First-principles data

trigonal MoTiSnS6 (P3m1, trigonal) by rVV10 → unit cell volume 184.6 Å³, number of atoms in the cell 9, volume per atom 20.51 Å³
rhombohedral CeBaO3 by r2SCAN+rVV10 → cell volume V (hexagonal axes, 30 atoms) 509.7 Å³
orthorhombic CaTlI3 (Cmcm, orthorhombic) by r2SCAN+rVV10 → conventional cell volume 778.6 Å³, number of atoms in the cell 20, volume per atom 38.93 Å³
rhombohedral TbRbS2 (R-3m, rhombohedral) by r2SCAN+rVV10 → volume of the unit cell (hexagonal axes) 326.0 Å³, number of atoms in the cell 12, volume per atom 27.17 Å³
H4MnO2Cl2 (C2/m) by DFT (PBE) → unit-cell volume (Z = 2) 255.8 Å³
monoclinic Be4Mg3Te7 (P2_1, monoclinic) by DFT (r2SCAN) → unit cell volume 756.0 Å³, number of atoms in the cell 28
BaPtSe6 (R-3) by DFT (PBE) → unit cell volume (hexagonal axes, 24 atoms) 631.2 Å³
HgGa4As4S (R3m) by DFT (PBEsol) → unit cell volume (hexagonal axes, 30 atoms) 694.6 Å³, volume per atom 23.15 Å³
HfGeSn2O8 (I-4m2) by DFT (r2SCAN) → volume of the conventional unit cell (24 atoms) 294.5 Å³
TiHf3Se8 (P2/m) by r2SCAN+D3(BJ) → cell volume 291.7 Å³, number of formula units Z 1, volume per atom 24.30 Å³
orthorhombic MoWTa (Fmm2, orthorhombic) by PET-OMat-S (machine-learned potential) → volume of the unit cell 199.7 Å³, number of formula units Z 4
rhombohedral AlZnScO4 (R3m, rhombohedral) by PET-OMAD-S (machine-learned potential) → cell volume V (hexagonal axes, 21 atoms) 226.1 Å³, volume per atom 10.77 Å³
tetragonal ordered HgS0.25Se0.25Te0.5 (I-42m, tetragonal) by BEEF-vdW → volume of the conventional unit cell (16 atoms) 543.4 Å³
CsCl-type FeCo by DFT (PBE) → cell volume V 23.16 Å³, number of atoms in the cell 2
trigonal V3AgS6 (P31m, trigonal) by DFT (r2SCAN) → volume of the conventional unit cell (Z = 1) 200.6 Å³
monoclinic AgCaSr (C2/m, monoclinic) by DFT (r2SCAN) → volume of the unit cell 425.7 Å³, number of formula units Z 4, volume per atom 35.48 Å³
La2AsBr2 (P-3m1) by rev-vdW-DF2 → volume of the conventional unit cell (5 atoms) 161.2 Å³
C8H4N2S2 (P21/c) by PET-OMAD-S+D3(BJ) (machine-learned potential) → unit cell volume (32 atoms) 351.1 Å³
monoclinic Ni3As2Te2 (C2/m, monoclinic) by PET-OMat-S (machine-learned potential) → unit-cell volume (14 atoms) 251.1 Å³, volume per atom 17.94 Å³
rhombohedral Ta4TeS7 (R3m, rhombohedral) by r2SCAN+rVV10 → unit cell volume (hexagonal axes) 758.4 Å³, number of formula units Z 3
hexagonal AuAg3Mg6Ba (P-6m2, hexagonal) by DFT (PBEsol) → volume of the conventional unit cell (Z = 1) 241.6 Å³
tetragonal AuCu3Cl4 (I4/mmm, tetragonal) by GFN1-xTB (tight binding) → volume of the conventional unit cell 290.6 Å³, number of atoms in the cell 16, volume per atom 18.16 Å³
Cr3Si-type OsMo3 by DFT (r2SCAN) → volume of the unit cell (Z = 2) 122.7 Å³
monoclinic K7GeO8P (P2_1, monoclinic) by hybrid DFT (HSE06) → unit cell volume (34 atoms) 618.5 Å³
La4O4Te3I4 (P2) by r2SCAN+rVV10 → cell volume (15 atoms) 464.5 Å³, volume per atom 30.97 Å³
cubic AlNb3C (Pm-3m, cubic) by DFT (r2SCAN) → conventional cell volume 78.91 Å³, number of formula units Z 1
Co3PtSi4 (R3) by DFT (PBE) → conventional cell volume (hexagonal axes, 24 atoms) 283.5 Å³
orthorhombic Al3AuLa2CaGe2 (Amm2, orthorhombic) by PET-OMat-S (machine-learned potential) → conventional cell volume 407.6 Å³, number of formula units Z 2
rhombohedral Pb4GeS2Se3 (R-3m, rhombohedral) by DFT (PBEsol) → unit cell volume (hexagonal axes, 30 atoms) 776.1 Å³, volume per atom 25.87 Å³
rhombohedral Be2Mg3O2N2 (R-3m, rhombohedral) by hybrid DFT (HSE06) → cell volume V (hexagonal axes) 223.8 Å³, number of formula units Z 3
anatase HfO2 (I4_1/amd, tetragonal) by DFT (LDA) → conventional cell volume (12 atoms) 162.0 Å³, volume per atom 13.50 Å³
BaZnOSe (Cmcm) by DFT (r2SCAN) → conventional cell volume 334.7 Å³, number of formula units Z 4